PET-OMAD-S (machine-learned potential) gives ordered Mg0.25Cd0.75PtIn in P-43m, #215 a formation energy from the elements of -0.39 eV atom⁻¹.
Boltzmann equation in r2SCAN gives HfN2Zn in P3m1, #156 a fraction of the phonon thermal conductivity carried by interband tunneling at 300 K (r2SCAN BTE) of 2.48 %, a max-to-min anisotropy ratio of the phonon thermal conductivity at 300 K from r²SCAN BTE calculations of 1.35, a κ_lat along the lowest-conductivity axis (T = 300 K, BTE, r²SCAN) of 6.99 W/m·K, a mean phonon Γ/ω at 300 K (r2SCAN BTE) of 3.32 % and an average κL (r2SCAN, 300 K) of 8.64 W/m·K.